formula; space group; case; theory; remark; result
BaZnAsF; P4/nmm; -; an estimate of the branch point (r²SCAN); -; EBP − E_VBM -0.07 eV
R-3 MnTiO3(10-14) on Fm-3m Cs2PbCl6(110); -; -; r²SCAN+rVV10 with HSE06 band edges; -; "valence band offset Ev(MnTiO3) − Ev(Cs2PbCl6) 0.813 eV; conduction band offset Ec(MnTiO3) − Ec(Cs2PbCl6) 1.75 eV"
GdNi2Hg; Pmma; -; DFT-r2SCAN; -; electronic DOS at the Fermi energy 0.66 per eV per atom
CoO(100)/Cu2CdGeTe4(001); -; -; r²SCAN+rVV10 with HSE06 band edges; -; "valence band offset Ev(CoO) − Ev(Cu2CdGeTe4) -1.01 eV; conduction band offset Ec(CoO) − Ec(Cu2CdGeTe4) 2.08 eV"
CdZnMnTe3; Imm2; -; r²SCAN+rVV10; -; highest spin moment in any atom-centred sphere 4.32 Bohr magnetons
CaYPd4Ga2; P-6m2; -; DFT-r2SCAN; -; "elastic shear modulus 33.5 GPa; modulus of elasticity in tension 89.1 GPa; Poisson's ratio 0.33; volumetric mass density 7.61 g/cm³; bulk modulus (K) 83.1 GPa; universal anisotropic index 0.19"
TmCuB5O10; Ibam; at 600 K; DFT-r2SCAN; -; "intragranular κ_lat along the a axis (grain size 100 nm) 1.4 W/(m·K); lattice contribution to the thermal conductivity along b within one grain of size 100 nm 2.8 W/(m·K); lattice thermal conductivity along the c axis within a single 100 nm grain 5.2 W/(m·K)"
CrFe2Rh; I4/mmm; -; WC; doubtful; "density of electronic states g(E) within roughly 0.2 eV on either side of the Fermi level 1.273 states/eV per atom; ⟨vF⟩ 2.627 10⁵ m/s; spin polarization ratio near the Fermi energy 1.59 %; maximum local spin moment 1.980 Bohr magnetons"
W3MoS8; Imm2; -3% biaxial strain in the (010) plane; GFN1-xTB (tight binding); doubtful: it relaxed to a cell whose proportions differ from the given one's by over 8%; electron effective mass 0.90 m_e
ZrTa2Mn3; P4/mmm; -; DFT-r2SCAN; -; net magnetization 0.06 μB/atom
TlMoCl5; P-1; -; r²SCAN+U+rVV10; -; E_form -1.12 eV/atom
Ag2(NO3)Br; Pnma; V_O center, site 8d at 0.07 0.04 0.62, in equilibrium with the phases into which the crystal would decompose; r²SCAN with HSE06 band edges; "further charges may be stable; By its imaginary polar vibration the perfect crystal would distort at 0 K, and these numbers are for the undistorted form"; E_f(q = 0, EF = E_VBM) 0.90 eV